First-principles data

HSE06 with spin–orbit coupling gives orthorhombic CaCuScSeTe₂ [Cmcm, orthorhombic] a 600 K conductivity-to-relaxation-time ratio (undoped) of 0.00088 ×10¹⁸ per Ω m s and a 900 K conductivity-to-relaxation-time ratio (undoped) of 0.025 ×10¹⁸ per Ω m s. r2SCAN meta-GGA gives cubic NiPaSn [F4̄3m, cubic] a density ρ of 10.35 g/cm3, an E_hull (compound itself excluded from the hull) of 21 meV/atom, an E_coh of 5.23 eV per atom and a N(EF) of 0.64 per eV per atom. r²SCAN+U gives Li2FeIn(P2O7)2 [P1] a P 3p PDOS per atom integrated over occupied states of 1.1, a VBM-referenced center of mass of the occupied P 3p partial DOS of -5.17 eV, an O 2p PDOS per atom integrated over occupied states of 5.1 and a VBM-referenced center of mass of the occupied O 2p partial DOS of -2.77 eV. r²SCAN+U gives trigonal FeGaO₆Ru [P3̄1c, trigonal] an rms thermal displacement of Fe atoms parallel to c at 298 K of 0.071 Å, a root mean square atomic displacement (Fe, ⊥ c, 298 K) of 0.071 Å, an rms thermal displacement of Ga atoms parallel to c at 298 K of 0.082 Å, a root mean square atomic displacement (Ga, ⊥ c, 298 K) of 0.062 Å, an rms thermal displacement of Ru atoms parallel to c at 298 K of 0.062 Å and a root mean square atomic displacement (Ru, ⊥ c, 298 K) of 0.053 Å. BEEF-vdW gives hexagonal GaTi₂ [P6₃/mmc, hexagonal] a magnetic moment of 0.00 Bohr magnetons per atom. r2SCAN meta-GGA predicts that orthorhombic BiMgO₃ [Pnma, orthorhombic] has an absorption cross section per unit volume of a small sphere in water from 400 to 700 nm of 11 μm²/μm³ and an absorption cross section per unit volume of a small sphere in water from 700 to 1350 nm of 9.7 μm²/μm³. r²SCAN with spin–orbit coupling gives electron carriers in hexagonal LiAsF₆·3H₂O [P6₃mc, hexagonal] a Seebeck coefficient (1e+18 cm⁻³ doping, 300 K) of -490 uV/K, a Seebeck coefficient (1e+19 cm⁻³ doping, 300 K) of -295 uV/K, a Seebeck coefficient (1e+20 cm⁻³ doping, 300 K) of -122 uV/K and a Seebeck coefficient (1e+21 cm⁻³ doping, 300 K) of -29 uV/K. r²SCAN+rVV10 gives the FeB-type LaSi(0 0 1) surface a work function φ of 2.71 eV. r2SCAN meta-GGA gives cubic F₂Ra [Fm3̄m, cubic] a cv at 298 K of 0.267 J/g·K. HSE06 hybrid DFT predicts that monoclinic Ge₂O₇Sm₂ [C2/m, monoclinic] has a cell volume per atom of 14.8 Å³/atom. r2SCAN meta-GGA gives tetragonal B₂PRu₅Ta₂ [P4/mbm, tetragonal] a Ta 5d PDOS per atom integrated over occupied states of 3.7, a centre of gravity of the occupied Ta 5d states with respect to the Fermi energy of -3.35 eV, a Ru 4d PDOS per atom integrated over occupied states of 7.2, a centre of gravity of the occupied Ru 4d states with respect to the Fermi energy of -3.57 eV, a B 2p PDOS per atom integrated over occupied states of 2.5 and a centre of gravity of the occupied B 2p states with respect to the Fermi energy of -5.05 eV. r2SCAN meta-GGA predicts that rhombohedral CuPtZn₆ [R3̄m, rhombohedral] has a color coordinate L* of 84, a color coordinate a* of -3, a CIELAB b* (+ yellow, − blue) of 4 and a C*ab of 5. r2SCAN meta-GGA gives Ni₂B/Ga₂AsP (001) an energy per unit interface area of 1.22 J/m^2. r2SCAN meta-GGA gives rhombohedral S₃SeZn₄ [R3m, rhombohedral] an optical dielectric constant of 5.67, a phonon contribution to the static permittivity of 3.14, a n of 2.38, a Δn of 0.005, an optical reflectivity at photon energies below Eg of 0.167 and an electronic part of the polarisability (αel) of 23.6 Å³ per formula unit. r2SCAN meta-GGA predicts that rhombohedral AuPdRh₂Sc₄ [R3̄m, rhombohedral] has a mean Sc Bader volume of 10.5 Å³, a mean Rh Bader volume of 24.7 Å³, a mean Pd Bader volume of 23.4 Å³ and a mean Au Bader volume of 26.0 Å³. r2SCAN meta-GGA gives monoclinic InZnZr [C2/m, monoclinic] a λ_dip (reflectance) of 400 nm and a reflectance at the dip of 41 %.